Simulation summary

Calculations on monoclinic Nb3PtO8 in Cm with GGA-PBEsol (remark: without LO-TO splitting) yield a highest-frequency Γ mode without LO–TO splitting of 942 cm⁻¹. With vdW-DF2, we obtain for CoAsS4 in C2/m (remark: without LO-TO splitting) a highest-frequency Γ mode without LO–TO splitting of 324 cm⁻¹. With r²SCAN+U+rVV10, we obtain for monoclinic Co(HSeO3)2·2H2O in P21/c (remark: without LO-TO splitting) a highest-frequency Γ mode without LO–TO splitting of 3531 cm⁻¹. With r²SCAN+U+rVV10, we obtain for orthorhombic chromium oxide bromide (CrOBr) in Pmmn (remark: without LO-TO splitting) a highest-frequency Γ mode without LO–TO splitting of 622 cm⁻¹. Calculations on Ag3GeF7 in Cm with r²SCAN (remark: without LO-TO splitting) yield a highest-frequency Γ mode without LO–TO splitting of 615 cm⁻¹. Calculations on cubic NbRhCo4 in F-43m with GGA-PBEsol (remark: without LO-TO splitting) yield a highest-frequency Γ mode without LO–TO splitting of 383 cm⁻¹. Calculations on rhombohedral CoPdGe4 in R-3m with PET-OMat-S (machine-learned potential) (remark: doubtful: it relaxed to a cell whose proportions differ from the given one's by over 8%; without LO-TO splitting) yield a highest-frequency Γ mode without LO–TO splitting of 229 cm⁻¹. Calculations on LaScGa2 in P4/mmm with GGA-PBEsol (remark: without LO-TO splitting) yield a highest-frequency Γ mode without LO–TO splitting of 201 cm⁻¹. With HISS, we obtain for rhombohedral Cd3ZnS2Se2 in R3m (remark: without LO-TO splitting) a highest-frequency Γ mode without LO–TO splitting of 326 cm⁻¹. Calculations on rhombohedral NaCdTeI in R3m with PET-OMAD-S (machine-learned potential) (remark: without LO-TO splitting) yield a highest-frequency Γ mode without LO–TO splitting of 144 cm⁻¹. With r²SCAN, we obtain for orthorhombic In2SnO5 in Cmcm (remark: without LO-TO splitting) a highest-frequency Γ mode without LO–TO splitting of 759 cm⁻¹. With r²SCAN, we obtain for orthorhombic SrLa2O4 in Cmcm (remark: has imaginary modes; without LO-TO splitting) a highest-frequency Γ mode without LO–TO splitting of 524 cm⁻¹. With GGA-PBEsol, we obtain for orthorhombic KLi2As in Pmmn (remark: without LO-TO splitting) a highest-frequency Γ mode without LO–TO splitting of 442 cm⁻¹. With PET-OMat-S (machine-learned potential), we obtain for tetragonal Sr4GeS5 in I4 (4 GPa) (remark: without LO-TO splitting) a highest-frequency Γ mode without LO–TO splitting of 251 cm⁻¹. With r²SCAN, we obtain for tetragonal Sc2AsO2 in I4/mmm (remark: without LO-TO splitting) a highest-frequency Γ mode without LO–TO splitting of 636 cm⁻¹. With PET-OMAD-S (machine-learned potential), we obtain for rhombohedral BeHgZn2Se4 in R3m (remark: without LO-TO splitting) a highest-frequency Γ mode without LO–TO splitting of 516 cm⁻¹. With r²SCAN, we obtain for orthorhombic Na3Eu(CO3)3 in Ama2 (remark: without LO-TO splitting) a highest-frequency Γ mode without LO–TO splitting of 1555 cm⁻¹. With vdW-DF2, we obtain for monoclinic HfSnSe4 in P2/m (lattice fixed to that of HfTiSe4) (remark: without LO-TO splitting) a highest-frequency Γ mode without LO–TO splitting of 212 cm⁻¹. Calculations on Mg2Pb in Fm-3m with r²SCAN (remark: without LO-TO splitting) yield a highest-frequency Γ mode without LO–TO splitting of 216 cm⁻¹. With HSE, we obtain for orthorhombic HfSn2 in Cmcm (remark: without LO-TO splitting) a highest-frequency Γ mode without LO–TO splitting of 181 cm⁻¹. Calculations on orthorhombic YAuO3 in Pbcm with r²SCAN (remark: has imaginary modes; without LO-TO splitting) yield a highest-frequency Γ mode without LO–TO splitting of 704 cm⁻¹. With HSE, we obtain for beta-Sn in I41/amd (+1.6% biaxial strain in the (100) plane, other dimensions held) (remark: without LO-TO splitting) a highest-frequency Γ mode without LO–TO splitting of 120 cm⁻¹. Experimentally, unstrained Sn (β-Sn, I41/amd) has a highest zone-centre phonon of 132.5 cm⁻¹ (Γ5 mode, neutron scattering). With r²SCAN+D3(BJ)-ATM, we obtain for α-Al4SiC4 (+1.5% axial strain in the [11-20] direction) (remark: without LO-TO splitting) a highest-frequency Γ mode without LO–TO splitting of 923 cm⁻¹. With r²SCAN, we obtain for cubic CrAu3 in Pm-3m (lattice fixed to that of CrIr3) (remark: without LO-TO splitting) a highest-frequency Γ mode without LO–TO splitting of 287 cm⁻¹. With HSE, we obtain for tetragonal Sc2HfCdC in P4/mmm (remark: without LO-TO splitting) a highest-frequency Γ mode without LO–TO splitting of 489 cm⁻¹. Calculations on tetragonal Ti2N2O in I4/mmm with GGA-PBEsol (remark: without LO-TO splitting) yield a highest-frequency Γ mode without LO–TO splitting of 773 cm⁻¹. Calculations on rhombohedral LaMgAuAg in R3m with GGA-PBEsol (remark: without LO-TO splitting) yield a highest-frequency Γ mode without LO–TO splitting of 244 cm⁻¹. With GGA-PBEsol, we obtain for orthorhombic PtSi in Pnma (+2% uniaxial strain along [001], other dimensions held) (remark: without LO-TO splitting) a highest-frequency Γ mode without LO–TO splitting of 394 cm⁻¹. Calculations on Li2HfCl6 in R-3 with HSE06+D3 (remark: without LO-TO splitting) yield a highest-frequency Γ mode without LO–TO splitting of 334 cm⁻¹. Calculations on trigonal TaNb3CN3 in P3m1 with SevenNet-0 (machine-learned potential) (remark: without LO-TO splitting) yield a highest-frequency Γ mode without LO–TO splitting of 634 cm⁻¹. With GGA-PBEsol, we obtain for trigonal Cd5HgSe4Te2 in P3m1 (remark: without LO-TO splitting) a highest-frequency Γ mode without LO–TO splitting of 191 cm⁻¹. With r²SCAN+U, we obtain for GaCrMoO6 in P42nm (remark: without LO-TO splitting) a highest-frequency Γ mode without LO–TO splitting of 824 cm⁻¹.